compound, space group, case, theory, remark, result
monoclinic As3KMg3O12Pd, "C2/c, #15", -, DFT-r2SCAN, -, EFG tensor eigenvalue Vzz for K -3.46 ×10²¹ V/m²; asymmetry parameter η of the K EFG tensor 0.32; abs(CQ) for K 5.04 MHz; highest-frequency K NQR line 2.57 MHz
orthorhombic Au2Sn3Sr3, "Cmcm, #63", -, DFT-r2SCAN, -, density of states at the Fermi level with spin-orbit coupling 0.41 per eV per atom
monoclinic Co3Cu2Ni2, "C2/m, #12", -, DFT-HSE06, doubtful: it includes the strain energy of another functional's geometry, ΔHf 0.01 eV per atom
Mg2Cr2O7, -, "(110) film, about 15 Å thick (on the ordered crystal's own axes), with S for the outermost O", DFT-PBEsol, -, electron affinity 5.52 eV